DFT results

Sr2PdF6 in Cmce, #64, conduction electrons; r2SCAN with spin–orbit coupling (remark: The electrons are so heavy that they may hop rather than move in bands, which the calculation assumes); thermopower at 900 K for a doping level of 1e+18 cm⁻³: -826 μV K⁻¹; thermopower at 900 K for a doping level of 1e+19 cm⁻³: -629 μV K⁻¹; thermopower at 900 K for a doping level of 1e+20 cm⁻³: -430 μV K⁻¹; thermopower at 900 K for a doping level of 1e+21 cm⁻³: -226 μV K⁻¹
ferroelectric LiTaO3 in R3c, holes; r2SCAN with spin–orbit coupling; thermopower at 900 K for a doping level of 1e+18 cm⁻³: 901 μV K⁻¹; thermopower at 900 K for a doping level of 1e+19 cm⁻³: 703 μV K⁻¹; thermopower at 900 K for a doping level of 1e+20 cm⁻³: 505 μV K⁻¹; thermopower at 900 K for a doping level of 1e+21 cm⁻³: 309 μV K⁻¹
KBa4Sb3O in I4/mcm, #140, p-type carriers; r2SCAN with spin–orbit coupling (remark: The undoped crystal's own electrons and holes change the coefficient by 10 μV/K or more up to 10¹⁸ per cm³ at 900 K, and the second set's often at heavier doping and lower temperature too. Those values hang on the gap, and on giving electrons and holes the same relaxation time. r2SCAN usually makes a gap too narrow. HSE06 gives these bands a gap of 1.59 eV); thermopower at 900 K for a doping level of 1e+18 cm⁻³: 220 μV K⁻¹; thermopower at 900 K for a doping level of 1e+19 cm⁻³: 547 μV K⁻¹; thermopower at 900 K for a doping level of 1e+20 cm⁻³: 357 μV K⁻¹; thermopower at 900 K for a doping level of 1e+21 cm⁻³: 149 μV K⁻¹
LaBiF6 in Amm2, #38, conduction electrons; HSE06 with spin–orbit coupling; thermopower at 900 K for a doping level of 1e+18 cm⁻³: -731 μV K⁻¹; thermopower at 900 K for a doping level of 1e+19 cm⁻³: -533 μV K⁻¹; thermopower at 900 K for a doping level of 1e+20 cm⁻³: -336 μV K⁻¹; thermopower at 900 K for a doping level of 1e+21 cm⁻³: -155 μV K⁻¹
Bi3W2SbO12 in P1, #1, conduction electrons; HSE06 with spin–orbit coupling; thermopower at 900 K for a doping level of 1e+18 cm⁻³: -658 μV K⁻¹; thermopower at 900 K for a doping level of 1e+19 cm⁻³: -460 μV K⁻¹; thermopower at 900 K for a doping level of 1e+20 cm⁻³: -264 μV K⁻¹; thermopower at 900 K for a doping level of 1e+21 cm⁻³: -89 μV K⁻¹
Lu2Ge2O7 in P41212, #92, conduction electrons; r2SCAN with spin–orbit coupling; thermopower at 900 K for a doping level of 1e+18 cm⁻³: -526 μV K⁻¹; thermopower at 900 K for a doping level of 1e+19 cm⁻³: -330 μV K⁻¹; thermopower at 900 K for a doping level of 1e+20 cm⁻³: -151 μV K⁻¹
InAl3P4 in P-43m, holes; HSE06 with spin–orbit coupling; thermopower at 900 K for a doping level of 1e+18 cm⁻³: 738 μV K⁻¹; thermopower at 900 K for a doping level of 1e+19 cm⁻³: 540 μV K⁻¹; thermopower at 900 K for a doping level of 1e+20 cm⁻³: 343 μV K⁻¹; thermopower at 900 K for a doping level of 1e+21 cm⁻³: 159 μV K⁻¹
double perovskite LiLa2SbO6, conduction electrons; r2SCAN with spin–orbit coupling; thermopower at 900 K for a doping level of 1e+18 cm⁻³: -672 μV K⁻¹; thermopower at 900 K for a doping level of 1e+19 cm⁻³: -474 μV K⁻¹; thermopower at 900 K for a doping level of 1e+20 cm⁻³: -280 μV K⁻¹; thermopower at 900 K for a doping level of 1e+21 cm⁻³: -109 μV K⁻¹
Y2Ti2O5Se2 in I4/mmm, #139, conduction electrons; r2SCAN with spin–orbit coupling (remark: The undoped crystal's own electrons and holes change the coefficient by 10 μV/K or more up to 10¹⁹ per cm³ at 600 K and up to 10²⁰ at 900 K, and the second set's often at heavier doping and lower temperature too. Those values hang on the gap, and on giving electrons and holes the same relaxation time. r2SCAN usually makes a gap too narrow. HSE06 gives these bands a gap of 1.13 eV); thermopower at 900 K for a doping level of 1e+18 cm⁻³: -83 μV K⁻¹; thermopower at 900 K for a doping level of 1e+19 cm⁻³: -160 μV K⁻¹; thermopower at 900 K for a doping level of 1e+20 cm⁻³: -256 μV K⁻¹; thermopower at 900 K for a doping level of 1e+21 cm⁻³: -88 μV K⁻¹
Ba2CdB6O12 in R-3, #148, conduction electrons; HSE06 with spin–orbit coupling; thermopower at 900 K for a doping level of 1e+18 cm⁻³: -561 μV K⁻¹; thermopower at 900 K for a doping level of 1e+19 cm⁻³: -364 μV K⁻¹; thermopower at 900 K for a doping level of 1e+20 cm⁻³: -178 μV K⁻¹
AlN, p-type carriers; HSE06 with spin–orbit coupling; thermopower at 900 K for a doping level of 1e+18 cm⁻³: 732 μV K⁻¹; thermopower at 900 K for a doping level of 1e+19 cm⁻³: 534 μV K⁻¹; thermopower at 900 K for a doping level of 1e+20 cm⁻³: 341 μV K⁻¹; thermopower at 900 K for a doping level of 1e+21 cm⁻³: 185 μV K⁻¹
Sr6TeSe2S3 in C2/m, #12, p-type carriers; HSE06 with spin–orbit coupling; thermopower at 900 K for a doping level of 1e+18 cm⁻³: 615 μV K⁻¹; thermopower at 900 K for a doping level of 1e+19 cm⁻³: 417 μV K⁻¹; thermopower at 900 K for a doping level of 1e+20 cm⁻³: 226 μV K⁻¹; thermopower at 900 K for a doping level of 1e+21 cm⁻³: 68 μV K⁻¹
Sr2ZnWO6 in P21/c, #14, p-type carriers; HSE06 with spin–orbit coupling; thermopower at 900 K for a doping level of 1e+18 cm⁻³: 834 μV K⁻¹; thermopower at 900 K for a doping level of 1e+19 cm⁻³: 635 μV K⁻¹; thermopower at 900 K for a doping level of 1e+20 cm⁻³: 437 μV K⁻¹; thermopower at 900 K for a doping level of 1e+21 cm⁻³: 243 μV K⁻¹
Cd3BeSe4 in P-43m, holes; r2SCAN with spin–orbit coupling; thermopower at 900 K for a doping level of 1e+18 cm⁻³: 765 μV K⁻¹; thermopower at 900 K for a doping level of 1e+19 cm⁻³: 566 μV K⁻¹; thermopower at 900 K for a doping level of 1e+20 cm⁻³: 370 μV K⁻¹; thermopower at 900 K for a doping level of 1e+21 cm⁻³: 187 μV K⁻¹
cubic BaBiO3 in Fm-3m, #225, conduction electrons; HSE06 with spin–orbit coupling; thermopower at 900 K for a doping level of 1e+18 cm⁻³: -55 μV K⁻¹; thermopower at 900 K for a doping level of 1e+19 cm⁻³: -83 μV K⁻¹; thermopower at 900 K for a doping level of 1e+20 cm⁻³: -150 μV K⁻¹
Li2IrIn in F-43m, #216, p-type carriers; HSE06 with spin–orbit coupling; thermopower at 900 K for a doping level of 1e+18 cm⁻³: -12 μV K⁻¹; thermopower at 900 K for a doping level of 1e+19 cm⁻³: -12 μV K⁻¹; thermopower at 900 K for a doping level of 1e+20 cm⁻³: -12 μV K⁻¹; thermopower at 900 K for a doping level of 1e+21 cm⁻³: -13 μV K⁻¹